Simulation summary

compound, space group, functional, minimum optical phonon frequency ω_min at the Γ point (imaginary modes negative) [1/cm]
GeInSb2, R-3m, PET-OMat-S (machine-learned potential), 70.63